Formula  Space group  Case  measured  Method  Remark  Result
GaGeInTe3  I4mm, no. 107  -1% biaxial strain parallel to (100)  -  PET-OMat-S (machine-learned potential)  -  volume per atom 28.4 Å³ per atom
P2RhSrTi  I-4m2, no. 119  -  -  r2SCAN  -  minimum rhodium–phosphorus bond distance d_min 2.42 Å; minimum titanium–phosphorus bond distance d_min 2.42 Å; minimum strontium–phosphorus bond distance d_min 3.27 Å
ordered Mg0.5Zn0.5TeO3  C2/c, no. 15  -  -  r2SCAN  -  2p orbital population per O atom (occupied states) 5.1; occupied O 2p band centre relative to the VBM -2.93 eV
Bi4Sc5Se  I4/mmm, no. 139  -  -  r2SCAN  -  heat of formation -1.00 eV per atom
zinc metagermanate ilmenite  -  Nb replacing Zn (Nb_Zn), 1 of 8 replaced  -  PBEsol  doubtful: the moment doesn't fit the electron count, so bands are partly filled on this k-mesh  cell spin magnetic moment 2.482 μ_B; largest atomic spin magnetic moment 1.171 μ_B
AlAu5In2  Cm, no. 8  -  -  r2SCAN  -  calculated electronic band gap 0.00 eV
8H-carborundum  P63mc, no. 186  -1.6% biaxial strain parallel to (11-20)  unstrained SiC (3C, F-43m): smallest direct gap = 6.0 eV (298 K); unstrained SiC (alpha, wurtzite, P63mc): hole mass = 1 m_e (300 K)  HSE06  -  calculated direct band gap 3.847 eV; hole effective mass (harmonic mean over directions) 0.555 m_e; total energy per atom referenced to zero strain 9.803 meV per atom; mean biaxial stress (tension positive) -9.659 GPa
BaCu2O2  I41/amd, no. 141  conduction electrons  -  HSE06 + SOC  -  300 K Seebeck coefficient when doped to 1e+18 carriers per cubic centimeter -381 μV/K; 300 K Seebeck coefficient when doped to 1e+19 carriers per cubic centimeter -192 μV/K; 300 K Seebeck coefficient when doped to 1e+20 carriers per cubic centimeter -59 μV/K
CoSiV  Pnma, no. 62  -  -  r2SCAN  -  modulus of elasticity in shear 122 GPa; E 302 GPa
Sc(BrO3)(SeO4)  P3  -  -  r2SCAN  -  crystal density 3.22 g/cm³; E_coh per atom 3.92 eV per atom
Sc2Se4Sr(101) surface  Pnma, no. 62  terminated by Se over ScSe, Se and Se, from the bulk band edges  -  HSE06  -  CBM depth below vacuum 4.51 eV
Y4Pd15Sn  P4/mmm  -  -  r2SCAN  -  heat of formation -0.80 eV per atom
O6Sc3Y  Ia-3, no. 206  Mg replacing Y (Mg_Y)  -  DD-RSH-CAM  -  emission FWHM at 300 K for electron capture in charge state 0 0.79 eV
C9H4CoN2O4  P21/c, no. 14  -  -  r²SCAN+rVV10  -  heat of formation -0.41 eV per atom
CmHTe  P-6m2, no. 187  -  -  r2SCAN  -  hull distance 0.0 meV per atom; E_coh per atom 4.06 eV per atom; crystal density 10.05 g/cm³; total magnetization 0.00 μB per formula unit; ΔEf with SOC -1.245 eV per atom
CsTl  Fddd, no. 70  -  -  r2SCAN  -  B/G ratio 1.93; longitudinal speed of sound 1.72 km/s; shear wave velocity 0.95 km/s; average speed of sound 1.06 km/s; ΘD 87 K; κ_min 0.15 W/(m·K)